First-principles data

| Formula | Method | log10 of the dark current density [A/cm²] |
|---|---|---|
| vacancy bound to one nitrogen atom in a silicon layer 3 µm thick with 1.5 × 10¹⁴ dopant atoms per cm³ | VASP (PBE, full mesh) | -16.2 |